formula & space group & case & method & result & experiment \\
\hline
scheelite-type YVO$_4$ & - & - & RS-DDH & calculated smallest direct gap 4.834 eV & YVO4 (I41/amd): band gap = 3.7 eV (phosphor host, Eu activated) \\
C$_4$HN$_5$ & P2$_1$/c & - & r2SCAN+D3(BJ) & calculated smallest direct gap 4.227 eV & - \\
vanadium molybdenum oxide (V$_2$MoO$_8$) & Cmm2 & [100] axis strained by +2%, remaining dimensions unchanged & DD-r2SCANH & calculated smallest direct gap 3.033 eV & - \\
Ba2Sb2O7 & Imma & - & hybrid DFT (HSE06) & calculated smallest direct gap 3.315 eV & - \\
strontium aluminum tin oxide (SrAl$_2$SnO$_6$) & P-3m1 & - & PBE0 & calculated smallest direct gap 3.611 eV & - \\
ordered Ga$_{0.5}$Al$_{0.5}$As$_{0.75}$P$_{0.25}$ & Cmm2 & - & hybrid DFT (HSE06) & calculated smallest direct gap 2.013 eV & - \\
scandium niobium vanadium oxide (Sc$_2$NbVO$_8$) & Amm2 & - & MGGAC & calculated smallest direct gap 3.885 eV & - \\
TlAlPAs & R3m & - & hybrid DFT (HSE06) & calculated smallest direct gap 0.848 eV & - \\
niobium oxide (Nb$_2$O$_5$) & Pmma & - & hybrid DFT (HSE06) & calculated smallest direct gap 3.386 eV & Nb2O5 (orthorhombic, Pbam): band gap = 3.5 eV \\
hafnium zirconium tin selenide (Hf$_2$ZrSn$_2$Se$_{10}$) & P-3m1 & - & r2SCAN+D3(BJ) & calculated smallest direct gap 1.295 eV & - \\
C$_4$H$_7$BrClNS$_2$ & Cc & - & PBEsol+D3(BJ) & calculated smallest direct gap 2.383 eV & - \\
ordered MgSe$_{0.5}$Te$_{0.5}$ & P3m1 & -1.5% equibiaxial strain in (0001), other strain components zero & LMBJ & calculated smallest direct gap 2.921 eV & - \\
MoSiGe & P3212 & +1.5% biaxial strain in the (11-20) plane, other dimensions held & hybrid DFT (HSE06) & calculated smallest direct gap 0.940 eV & - \\
C$_5$H$_{12}$N$_2$S & P2$_1$/c & pressurized to 2 GPa & HSEsol & calculated smallest direct gap 5.117 eV; hole mass (harmonic mean over directions) 3.115 m_e & - \\
In5GaAl2O12 & P1 & +3% biaxial strain in the (100) plane & DD-r2SCANH & calculated smallest direct gap 4.482 eV & - \\
C1 Se2 & Pa-3 & - & hybrid DFT (HSE06) & calculated smallest direct gap 3.294 eV; hole mass (harmonic mean over directions) 1.128 m_e & - \\
strontium tantalum nitride (Sr$_2$TaN$_3$) & C2/c & (001) facet, 6.2 Å thick & DFT (PBEsol) & calculated smallest direct gap 1.517 eV & - \\
Co1 I1 O6 Sr1 & P312 & - & DD-RSH-CAM & calculated smallest direct gap 7.175 eV & - \\
Cs2GeCl5Br & I4mm & - & HISS & calculated smallest direct gap 3.872 eV; hole mass (harmonic mean over directions) 1.608 m_e; shear modulus (Hill average) 5.35 GPa; Young's modulus (Hill average) 13.56 GPa; elastic constant C11 18.48 GPa; elastic constant C12 4.95 GPa & - \\
Pb2ScBiO6 & Fm-3m & - & hybrid DFT (HSE06) & calculated smallest direct gap 3.575 eV; hole mass (harmonic mean over directions) 0.640 m_e & - \\
cation-ordered rock-salt Li$_3$NbO$_4$ & - & - & r2SCAN+rVV10 & calculated smallest direct gap 4.421 eV & - \\
ordered In$_{0.625}$Al$_{0.375}$P$_{0.125}$Sb$_{0.875}$ & Pmm2 & in the Ga$_5$Al$_3$PSb$_7$ lattice & hybrid DFT (HSE06) & calculated smallest direct gap 0.928 eV & - \\
cadmium indium aluminum selenide (CdInAlSe$_4$) & I-4 & - & r2SCAN+D3(BJ)-ATM & calculated smallest direct gap 1.922 eV & - \\
ReO3-type CaHfF$_6$ & - & - & DD-r2SCANH & calculated smallest direct gap 13.70 eV & - \\